Simulation summary

[r²SCAN+rVV10] Zr3SSeTe4 in P3m1: frequency of the lowest Γ-point optical mode (negative values denote imaginary frequencies) = 19.14 1/cm